Compound & Space group & Theory & Result \\
\hline
sulvanite Cu$_3$NbTe$_4$ & #215 & r2SCAN+rVV10 and r2SCAN & elastic stiffness C11 71.6 GPa; elastic stiffness C12 21.3 GPa; elastic stiffness C44 25.1 GPa \\
GaCrSbO$_6$ & #102 & r2SCAN+U and HSE06 & elastic stiffness C11 303 GPa; elastic stiffness C12 193 GPa; elastic stiffness C13 163 GPa; elastic stiffness C33 463 GPa; elastic stiffness C44 72.4 GPa; elastic stiffness C66 220 GPa \\
Co$_2$ScSbO$_6$ & #146 & r2SCAN+U & elastic stiffness C11 316 GPa; elastic stiffness C12 151 GPa; elastic stiffness C13 125 GPa; elastic stiffness C33 271 GPa; elastic stiffness C44 84.8 GPa; elastic stiffness C14 -2.2 GPa \\
Ir$_4$Ge$_5$ & #11 & r²SCAN & elastic stiffness C44 72.8 GPa; elastic stiffness C55 84.1 GPa; elastic stiffness C66 76.6 GPa; elastic stiffness C15 5.3 GPa; elastic stiffness C25 2.3 GPa; elastic stiffness C35 1.9 GPa \\
ScHfCo & #12 & r²SCAN & elastic stiffness C11 147 GPa; elastic stiffness C12 65.4 GPa; elastic stiffness C13 69.5 GPa; elastic stiffness C22 145 GPa; elastic stiffness C23 84.1 GPa; elastic stiffness C33 131 GPa \\
La$_4$RhGa$_3$ & #25 & r²SCAN & elastic stiffness C44 14.6 GPa; elastic stiffness C55 14.1 GPa; elastic stiffness C66 32.6 GPa \\
Cu$_3$Ga$_3$Te$_4$Se$_2$ & #5 & r2SCAN+rVV10 & elastic stiffness C46 -0.4 GPa \\
Rh$_2$Zn$_3$ & #83 & r²SCAN & elastic stiffness C11 250 GPa; elastic stiffness C12 114 GPa; elastic stiffness C13 142 GPa; elastic stiffness C33 217 GPa; elastic stiffness C44 108 GPa; elastic stiffness C66 52.9 GPa \\
Co$_2$ScSnO$_6$ & #146 & r2SCAN+U & elastic stiffness C11 322 GPa; elastic stiffness C12 153 GPa; elastic stiffness C13 121 GPa; elastic stiffness C33 255 GPa; elastic stiffness C44 78.6 GPa; elastic stiffness C14 3.2 GPa \\
MnIn(BO$_3$)$_2$ & #2 & r2SCAN+U & elastic stiffness C44 71.1 GPa; elastic stiffness C55 70.3 GPa; elastic stiffness C66 99.1 GPa; elastic stiffness C14 -31.4 GPa; elastic stiffness C15 -19.6 GPa; elastic stiffness C16 21.2 GPa \\
beta-copper diarsenate & - & r²SCAN & elastic stiffness C46 20.1 GPa \\
Lu$_3$NbO$_7$ & #2 & r²SCAN & elastic stiffness C45 17.8 GPa; elastic stiffness C46 3.2 GPa; elastic stiffness C56 3.5 GPa \\